Calculated properties

r2SCAN predicts that barium tungstate (space group P21/c) has an electron effective mass m* of 5.70 m0.
r2SCAN predicts that CsLuO8W2 (space group P2/c) has an electron effective mass m* of 5.00 m0.
r2SCAN predicts that Al2CaF9K (space group C2221) has an electron effective mass m* of 0.57 m0.
r2SCAN+rVV10 predicts that F4NpO (space group I4/m) has an electron effective mass m* of 4.20 m0.
r2SCAN predicts that ScAsO4·H2O (space group P-1) has an electron effective mass m* of 2.40 m0.
r2SCAN+rVV10 gives GeS3Sr (space group C2/m) an electron effective mass m* of 0.92 m0.
r2SCAN+U predicts that BaBe2Cl8Mn (space group R-3) has an electron effective mass m* of 7.70 m0.
LDA predicts that ordered Al0.5In0.5O (space group I4mm) has an electron effective mass m* of 0.26 m0.
r2SCAN+D3(BJ)-ATM predicts that Ba3In4O9 (space group R3) has an electron effective mass m* of 0.28 m0.
r2SCAN+U+rVV10 predicts that Cl6CsNiSb (space group P312) has an electron effective mass m* of 21.00 m0.
r2SCAN+rVV10, without spin-orbit coupling, over all directions gives InLa3Te6 (space group Pnnm) an electron effective mass m* of 0.54 m0.
v2-sregTM predicts that HfI6V (space group P-31m) (remark: not the ground state) has an electron effective mass m* of 0.77 m0.
LDA gives C9H5N (space group P-1) (remark: doubtful) an electron effective mass m* of 2.06 m0.
r2SCAN predicts that Li3TbBi2S6 (space group C2/m) has an electron effective mass m* of 0.53 m0.
r2SCAN+rVV10 gives B2Ba2PbS6 (space group C2/m) an electron effective mass m* of 0.48 m0.
r2SCAN+rVV10 predicts that Al2Cs4S5 (space group P-1) has an electron effective mass m* of 0.57 m0.